DFT results

Within r2SCAN, Li2Tl2NpS4 [C2/m] is found to have a formation energy of -1.29 eV per atom.
Within r2SCAN, RbLiSeO₃·2H₂O [P1] is found to have a mean electron effective mass of 1.20 electron masses.
Within r2SCAN, Al₅LaRh₂ [Immm] is found to have a field gradient Vzz (La) of 15.1 ×10²¹ V/m², a field gradient's asymmetry (La) of 0.14, a quadrupole coupling size (La) of 75.1 MHz, a highest NQR line (La) of 16.1 MHz, a field gradient Vzz (Rh) of 1.69 ×10²¹ V/m² and a field gradient's asymmetry (Rh) of 0.26.
CoNb₁₀Rh [C2/m] (biaxial ε_∥ = +1.5%, (100) plane) was studied in r2SCAN, where its lowest optical phonon at the zone centre (negative if imaginary) equals -64.30 cm⁻¹.
LaMg₃Pd₂ [C2/m] was studied in r2SCAN, where its nearest neighbours (Mg–Pd) equals 2.67 Å and its nearest neighbours (La–Pd) equals 3.08 Å.
HfPt₂Y [P4/mmm] was studied in SCAN+rVV10, where its density of states within about 0.2 eV of the Fermi level equals 0.671 states/eV per atom and its mean Fermi velocity equals 5.152 10⁵ m/s.
Within HSE06, Cs₂In₂Se₆Si [I4/mcm] is found to have a calculated least direct gap of 3.23 eV, a calculated band gap with spin-orbit coupling of 3.14 eV, a density of 4.13 g/cm³ and an energy above competing phases of -13 meV/atom.
Within r2SCAN, Mn₂P₇Rh₁₂ [P6̄] is found to have a net magnetic moment of 0.47 μB per atom.
the monoclinic Zn₂V₂O₇(021)/trigonal ZrS₂(0001) interface was studied in r²SCAN+rVV10, where its work of separation equals 0.248 J/m², its shortest distance across equals 2.18 Å and its interface dipole equals 0.00417 eV.
Lu₂Hf₂O₇ (lutetium hafnate) [C2/m] was studied in r2SCAN, where its electronic permittivity equals 3.49, its ionic permittivity equals 6.21, its refractive index equals 1.87, its birefringence equals 0.058, its reflectance below the gap equals 0.092 and its electronic polarisability equals 18.6 Å³ per formula unit.
Within r2SCAN, GdPt2Sn [P63/mmc] is found to have a permittivity at 633 nm (ε1) of -2.0 and a permittivity at 633 nm (ε2) of 10.
CuNi₂Zn₅ [I4/mmm] was studied in r2SCAN, where its unscreened plasma energy of free electrons equals 7.19 eV, its least unscreened plasma energy over polarisations equals 6.98 eV, its lowest plasmon equals 13.42 eV, its plasmonic quality −ε1/ε2 at 633 nm equals 0.06, its sunlight absorbed by an opaque piece equals 31 % and its daylight through a 10 nm film equals 33 %.